First-principles data

Task: estimate the HSE06 result for antisite S on the In sublattice in InPS4 [I-4].
Answer: trap level E_t − E_v (0/-1) 1.06 eV and trap depth E_c − E_t (0/-1) 2.43 eV

Task: estimate the r²SCAN+rVV10 result for Fe4C2AsSe [P-6m2].
Answer: volume 11.3 Å³/atom